First-principles data

compound, symmetry, functional, remark, result
MoCoAl₁₀, R3̄, EAM (force field), doubtful: it relaxed to a cell whose proportions differ from the given one's by over 8%, "unit-cell volume (hexagonal axes, 36 atoms) 588.2 Å³"
Mg6TiO8, Fm-3m, GGA-PBEsol, -, conventional cell volume 600.4 Å³; number of formula units Z 4; volume per atom 10.01 Å³
MgCdZn₆O₈, Pm, GGA-PBE, -, volume of the unit cell 206.5 Å³; number of formula units Z 1
GaAlO3, R-3c, RPBE, -, volume of the unit cell (hexagonal axes) 290.7 Å³; number of atoms in the cell 30